Crystal  Space group  System  Functional  Result  experimental value
chalcopyrite copper gallium selenide(110) surface  -  thickness t = 3.9 Å  r²SCAN  calculated band gap 2.1 eV  bulk CuGaSe2 (chalcopyrite, I-42d): band gap = 1.67 eV
Sn3S2Br2  C2/m  -  r²SCAN  electronic permittivity by r2SCAN 8.59  -
SiO2  P4122  -  r²SCAN  net moment 0.0 μB/atom  -
nantokite (cuprous chloride)  -  -  r²SCAN+rVV10  energy of formation -0.6 eV/atom  formation enthalpy = -134.7 kJ/mol, or -0.698 eV/atom (zincblende, 298 K)